Simulation summary

rubidium sodium iridium oxide (RbNaIrO4) (P-1) | r2SCAN | magnetic moment per formula unit: 0.00 μB
Zr3VTe8 (C2/m) | r2SCAN+rVV10 | magnetic moment per formula unit: 1.79 μB
indium vanadium copper oxide (InV4Cu3O12) (Im-3) | PBEsol (remark: another spin order may be lower) | magnetic moment per formula unit: 1.42 μB
cerium iron hydride (Ce2Fe17H3) (R-3m) | r2SCAN | magnetic moment per formula unit: 40.32 μB
intermetallic Co2Cu (I4/mcm) | PBEsol (remark: another spin order may be lower) | magnetic moment per formula unit: 3.43 μB
FePS3 (C2/m) | LDA | magnetic moment per formula unit: 0.00 μB
Cs8K8Pb15OsCl48 (P1) | r2SCAN | magnetic moment per formula unit: 0.00 μB
Cs2GeClF5 (I4mm) | r2SCAN+rVV10 | magnetic moment per formula unit: 0.00 μB
niobium zirconium titanium oxide (Nb2ZrTiO8) (I4/mmm) | r2SCAN (remark: another spin order may be lower) | magnetic moment per formula unit: 0.81 μB
Sn2GeAs2 (R-3m) | optB86b-vdW | magnetic moment per formula unit: 0.00 μB
Sc23MoTeSe23S24 (P1) | r2SCAN (remark: the magnetic order is undecided) | magnetic moment per formula unit: 3.00 μB
CaBeSi2S6 (I4/mcm) | r2SCAN+rVV10 | magnetic moment per formula unit: 0.00 μB
barium lutetium fluoride (BaLu2F8) (I-42m) | PBE | magnetic moment per formula unit: 0.00 μB
Cs4KSnWO3F9 (Pm) | r2SCAN | magnetic moment per formula unit: 0.00 μB
CrP2Se6 (R3) | r2SCAN+rVV10 | magnetic moment per formula unit: 2.00 μB
MgBeSi2N4 (P2_1) | r2SCAN | magnetic moment per formula unit: 0.00 μB
barium calcium scandium sulfide (Ba2CaSc2S6) (C2/c) | r2SCAN | magnetic moment per formula unit: 0.00 μB
zirconium tantalum carbide (Zr7TaC8) (Fm-3m) | r2SCAN | magnetic moment per formula unit: 0.00 μB
Co2PCl (R3m) | rev-vdW-DF2 (remark: another spin order may be lower) | magnetic moment per formula unit: 1.49 μB
lithium antimonide (Li4Sb) (I4/m) | r2SCAN+rVV10 | magnetic moment per formula unit: 0.00 μB
Zr2FeZn (P4/mmm) | PBEsol | magnetic moment per formula unit: 0.41 μB
GeSb4S7 (P-3m1) | r2SCAN+rVV10 | magnetic moment per formula unit: 0.00 μB
cerium silver gold germanide (Ce2AgAuGe2) (P3m1) | PBEsol (remark: another spin order may be lower) | magnetic moment per formula unit: 1.99 μB
cesium zirconate (Cs2ZrO3) (Cmcm) | HSEsol | magnetic moment per formula unit: 0.00 μB